First-principles data

Calculations on Ta2NbC3 (I4/mmm) with PET-OMat-S (machine-learned potential) yield a unit cell volume (Z = 2) of 135.6 Å³ and a volume per atom of 11.30 Å³. Calculations on vacancy-ordered double perovskite Rb2TiBr6 with PET-OMat-S+D3(BJ) (machine-learned potential) yield a unit cell volume (Z = 4) of 1146 Å³ and a volume per atom of 31.84 Å³. With MACE-MPA-0 (machine-learned potential), we obtain for MgTaCo2 (Fm-3m) a unit cell volume of 220.6 Å³ and a number of atoms in the cell of 16. With LDA, we obtain for Ni8Al4Bi3Sb (Cm) a unit cell volume (Z = 2) of 469.7 Å³. Calculations on chalcopyrite ZnGeAs2 (I-42d) with GGA-PBEsol yield a unit cell volume of 357.7 Å³ and a number of atoms in the cell of 16. With r²SCAN, we obtain for La3Ir (Pnma) a unit cell volume (16 atoms) of 509.1 Å³. Calculations on TaNb2Ga2C2 (P-3m1) with r²SCAN yield a unit cell volume (Z = 1) of 100.2 Å³. Calculations on Ca3AgSn12 (P4/mmm) with r²SCAN yield a unit cell volume (Z = 1) of 421.0 Å³ and a volume per atom of 26.31 Å³.